Computed values

* Br6 Rb1 Ru1 Tl1 [P312, No. 149]: r2SCAN+rVV10 me* 2.70 m₀
* Cs1 Ho3 Te5 [Pnma, No. 62]: r2SCAN+rVV10 me* 0.39 m₀
* F1 Na3 S1 [Pnma, No. 62]: DFT-r2SCAN me* 0.35 m₀
* O12 Pr3 Sb5 [I-43m, No. 217]: DFT-r2SCAN me* 4.80 m₀